ordered Mg0.5Zn0.5VO3 [#8] by r²SCAN+U → other spins edge below the valence band top 1.56 eV, other spins edge above the conduction band bottom 0.72 eV
BaCo2Ga3Al6 [#191] by DFT (r2SCAN) → mean Bader basin volume (Ba) 26.9 Å³, mean Bader basin volume (Co) 22.1 Å³, mean Bader basin volume (Ga) 18.0 Å³, mean Bader basin volume (Al) 14.5 Å³
BeAl2O4 (beryllium aluminate) [#227], (100)-oriented surface by DFT (r2SCAN) → surface ionization energy 6.95 eV
HgCd2Te3 [Cmc21], Cd on Hg's site, in the growth that favours it most by r²SCAN+rVV10 with HSE06 band edges → formation energy with Fermi level in mid gap -0.03 eV
HfSe3 [P21/m], Cl on Se's site, site 2e at 0.74 0.25 0.45, in the growth that favours it most by r²SCAN+rVV10 with HSE06 band edges (remark: further charges may be stable) → formation energy with Fermi level at valence band top (charge +1) 0.18 eV, formation energy with Fermi level at valence band top (charge 0) 1.09 eV
Ca2Ni4IrSb3 [#115] by DFT (r2SCAN) → calculated band gap 0.00 eV
GeS (germanium monosulfide) [#129], hole carriers by HSE06 + spin-orbit coupling → highest power factor over relaxation time (300 K) 28 ×10¹⁰ W/(m K² s), highest power factor over relaxation time (600 K) 79 ×10¹⁰ W/(m K² s), highest power factor over relaxation time (900 K) 130 ×10¹⁰ W/(m K² s)
Rb2GeTeSeS [#12] by r²SCAN+rVV10 → mean Bader basin volume (Rb) 29.8 Å³, mean Bader basin volume (Ge) 16.3 Å³, mean Bader basin volume (Te) 52.5 Å³, mean Bader basin volume (Se) 44.3 Å³, mean Bader basin volume (S) 34.6 Å³
ordered Mg0.5Zn0.5Mn2S4 [#12] by DFT (r2SCAN) → mean Bader basin volume (Mg) 5.5 Å³, mean Bader basin volume (Zn) 11.1 Å³, mean Bader basin volume (Mn) 10.2 Å³, mean Bader basin volume (S) 25.3 Å³
Y2NbPd9 [#123] by DFT (r2SCAN) → calculated band gap 0.00 eV
Pd3In [Pm-3m], Re substituting for Pd, 1 in 24 by WC → density of states within about 0.4 eV of the Fermi level 0.676 states/eV per atom
Nb3O5 [#9] by DFT (r2SCAN) → elastic constant (C46) -16.3 GPa
ScZr2Ni3 [#123] by DFT (r2SCAN) → field gradient Vzz (Sc) -0.61 ×10²¹ V/m², field gradient's asymmetry (Sc) 0.00, quadrupole coupling size (Sc) 3.23 MHz, highest NQR line (Sc) 0.692 MHz, field gradient Vzz (Zr) 0.31 ×10²¹ V/m², field gradient's asymmetry (Zr) 0.00
α-quartz silica, Zr(Si)–Hf(Si) pair by hybrid DFT (HSE06) → binding energy (positive if they attract) (Hf_Si(0) + Zr_Si(0) + h⁺ → Hf_Si–Zr_Si(+1)) 0.41 eV, binding energy (positive if they attract) (Hf_Si(0) + Zr_Si(0) → Hf_Si–Zr_Si(0)) -0.26 eV, binding energy (positive if they attract) (Hf_Si(0) + Zr_Si(-1) → Hf_Si–Zr_Si(-1)) 0.24 eV
YScAu2Ge2 [#156], +1.6% biaxial strain in the (0001) plane, other dimensions held by hybrid DFT (HSE06) → energy relative to the unstrained cell 8.987 meV/atom, mean in-plane stress, positive in tension 4.388 GPa
AgScSe2(10-10) on top of NdOCl(001) by r²SCAN+rVV10 → work of separation 0.56 J/m², shortest distance across 2.63 Å, interface dipole 0.26 eV
ZrPtSn2S8 [#12] by DFT (r2SCAN) → volume 22.9 Å³ per atom
Sr2Zn2In [#15] by DFT (r2SCAN) → states at the Fermi level 0.43 per eV per atom
C11H7N [P21] by r²SCAN+D3(BJ) → shortest distance from H to its first shell of neighbours 1.081 Å, longest distance from H to its first shell of neighbours 1.084 Å
FeAgZn4 [P4/mmm] by DFT (r2SCAN) → reflectance (450 nm) 64 %, reflectance (550 nm) 60 %, reflectance (633 nm) 64 %, reflectance (650 nm) 65 %
K3(CO3)F [#167] by DFT (r2SCAN) → rms displacement along one axis at 298 K (K) 0.141 Å, rms displacement along one axis at 298 K (C) 0.122 Å, rms displacement along one axis at 298 K (O) 0.154 Å, rms displacement along one axis at 298 K (F) 0.124 Å
AgGe2As3 [Cc] by r²SCAN + spin-orbit coupling (remark: The undoped crystal's own electrons and holes change the coefficient by 10 μV/K or more up to 10²⁰ per cm³ at 300 K, up to 10²⁰ at 600 K and up to 10²¹ at 900 K, and the second set's often at heavier doping and lower temperature too. Those values, of which some even have their sign reversed, hang on the overlap, and on giving electrons and holes the same relaxation time. r2SCAN can close a real gap. HSE06 gives these bands no gap) → undoped Seebeck coefficient with scattering by density of states (300 K) -29 μV/K, undoped Seebeck coefficient with scattering by density of states (600 K) -34 μV/K, undoped Seebeck coefficient with scattering by density of states (900 K) -36 μV/K
AgMn2GaTe4 [I-42m], on the lattice of AgMn2InTe4 by SevenNet-l3i5 (machine-learned potential) (remark: without LO-TO splitting) → top optical phonon 181 cm⁻¹
Ag2CoGaF7 [#74] by r²SCAN+U and HSE06 (remark: has imaginary modes) → electronic permittivity 2.46, refractive index 1.57, birefringence 0.010, reflectance below the gap 0.049, electronic polarisability 11.4 Å³ per formula unit, highest polar longitudinal frequency 586 cm-1